When Fm-3m KCl(100) on F-43m ZrCoBi(100) is calculated with r2SCAN+rVV10, the work of separation is 0.664 J/m², the shortest distance across is 2.63 Å and the interface dipole is -2.43 eV.
We ran r2SCAN on the strontium calcium tungsten oxide SrCa₂WO₆ (R3) and found that its strongest infrared line is 357 cm-1, its strongest infrared line's intensity is 2688 km/mol, its total infrared intensity is 9625 km/mol and its highest polar longitudinal frequency is 786 cm-1.
We ran r2SCAN on the yttrium aluminum gallium oxide Y₄AlGa₃O₁₂ (P1̄) and found that its highest zone-centre vibration of the computed cell is 692.2 cm⁻¹ and its energy of mixing from YGaO3 and YAlO3 in the Pnma structure is 3.998 meV/atom.
We ran r2SCAN on the Eu-Pd-Al compound EuPd₂Al₃ (P6/mmm) and found that its permittivity at 633 nm (ε1) is -8.5 and its permittivity at 633 nm (ε2) is 12.